Formula, Symmetry, Case, Functional, Result
Bi₂ClGdO₄, No. 123, -, r2SCAN, largest spin moment on one atom 6.888 μB
BaO₅RuSn, No. 166, -, r2SCAN, volume 12.8 Å³/atom
Rh₅SbY₂Zn₂, No. 127, -, r2SCAN, colour CIELAB (L*) 78; colour CIELAB (a*) 1; colour CIELAB (b*) 8; colour CIELAB (C*) 8
MgS₂V, No. 12, -, PBEsol+DMFT, largest lasting moment of a d shell in the paramagnet 2.922 μB; largest instantaneous moment of a d shell 3.049 μB
GdLiTe₂, No. 166, -, r²SCAN + spin-orbit coupling, "orbital moments (spins along a, Gd) 0.020 μB"
Ca₂S₅Sb₂, No. 14, mobile electrons, HSE06 + spin-orbit coupling, Seebeck coefficient at 600 K (doping 1e+18 per cm³) -600 μV/K; Seebeck coefficient at 600 K (doping 1e+19 per cm³) -402 μV/K; Seebeck coefficient at 600 K (doping 1e+20 per cm³) -202 μV/K; Seebeck coefficient at 600 K (doping 1e+21 per cm³) -27 μV/K
Ba3GeO5, P-43m, -, r2SCAN, static permittivity 15.9
La₃Mg₇Rh₄, No. 12, -, r2SCAN, energy of formation -0.47 eV/atom